Computed values

Q: What does r2SCAN meta-GGA give for tetragonal C$_2$CuK (space group P4/mmm, No. 123)?
A: The ΔE$_f$ is 0.17 eV/atom.

Q: What does r2SCAN meta-GGA give for trigonal HfPdPt (space group P-3m1, No. 164)?
A: The ΔE$_f$ is -0.99 eV/atom.

Task: estimate the DFT (PBEsol) result for orthorhombic Nb$_2$O$_7$Pb$_2$ (space group Cmc2$_1$, No. 36).
Answer: ΔE$_f$ -2.21 eV/atom

Task: estimate the HSE06 hybrid DFT result for CsCuS (space group Cmcm).
Answer: ΔE$_f$ -0.88 eV/atom

Q: What does r2SCAN+rVV10 give for monoclinic SSe$_3$Sn$_3$ (space group P2$_1$/m, No. 11)?
A: The ΔE$_f$ is -0.45 eV/atom.

Task: estimate the r2SCAN+rVV10 result for Na4Ra3Sb4 (space group Immm).
Answer: ΔE$_f$ -0.91 eV/atom

Q: What does r2SCAN+rVV10 give for trigonal HfMo$_2$O$_8$ (space group P-31c, No. 163)?
A: The ΔE$_f$ is -2.56 eV/atom.

Task: estimate the r2SCAN+rVV10 result for monoclinic Na$_2$O$_{10}$Te$_2$U (space group C2/m, No. 12).
Answer: ΔE$_f$ -1.94 eV/atom

Task: estimate the GAM result for tetragonal Ag$_3$Ti$_4$ (space group I4/mmm, No. 139).
Answer: ΔE$_f$ 0.04 eV/atom

Task: estimate the r2SCAN meta-GGA result for tetragonal Co$_{11}$Ni$_4$ (space group P4$_2$/mnm, No. 136).
Answer: ΔE$_f$ 0.06 eV/atom

Task: estimate the r2SCAN meta-GGA result for BaPt2Zn3 (space group C2/m).
Answer: ΔE$_f$ -0.63 eV/atom

Task: estimate the r2SCAN+rVV10 result for TbDyI6 (space group C2).
Answer: ΔE$_f$ -1.62 eV/atom

Q: What does r2SCAN meta-GGA give for monoclinic La$_6$NRu$_2$ (space group P2$_1$/c, No. 14)?
A: The ΔE$_f$ is -0.54 eV/atom.

Task: estimate the r2SCAN+SOC result for rhombohedral ordered Na$_{0.8}$K$_{0.2}$H (space group R-3m, No. 166).
Answer: ΔE$_f$ -0.26 eV/atom

Task: estimate the r2SCAN meta-GGA result for ReMnGe2 (space group Pmn21).
Answer: ΔE$_f$ -0.02 eV/atom

Q: What does SCAN give for hexagonal LaNiZn$_4$ (space group P-6m2, No. 187) (remark: doubtful: it includes the strain energy of another functional's geometry)?
A: The ΔE$_f$ is -0.35 eV/atom.